| crystal | space group | functional | remark | result |
|---|---|---|---|---|
| Ca$_3$LaMn$_2$Ir$_2$O$_{12}$ | P1 | r²SCAN+U | - | density 6.74 g/cm³ |
| melt-quenched amorphous HfO$_2$-ZrO$_2$ (molar ratio 79:21) | - | r²SCAN+rVV10 | a learned potential made the glass | density 8.563 g/cm³; Young's modulus 149.203 GPa; mean coordination of the cations 6.467; mean bond length 2.116 Å; formation energy -3.708 eV/atom |
| Sr2FeSbO6 | P21/c | r²SCAN+U | - | density 5.97 g/cm³ |
| melt-quenched amorphous Si$_{0.7}$Al$_{0.16}$Zr$_{0.14}$ON$_{0.61}$ | - | r²SCAN+rVV10 | a learned potential made the glass | density 3.18 g/cm³ |